Computed values

Formula  Symmetry  Theory  Volume [Å³ per atom]
LaNaSiO4  Pnma  DFT-r2SCAN  14.5